Formula & Symmetry & Theory & Result \\
\hline
MgB4 & Pnma & HSE & unit cell volume (Z = 4) 176.6 Å³ \\
ordered YSc$_{0.5}$Ga$_{0.5}$N$_{2}$ & R3m & LDA & unit cell volume (hexagonal axes) 289.1 Å³; number of atoms in the cell 24; volume per atom 12.04 Å³ \\
La2O3-type N$_{3}$U$_{2}$ & - & GGA-PBEsol & conventional cell volume 65.73 Å³; number of atoms in the cell 5 \\
I$_{6}$MnZn$_{2}$ & P$\bar{3}$1m & rVV10 & cell volume V (Z = 1) 296.8 Å³; volume per atom 32.98 Å³ \\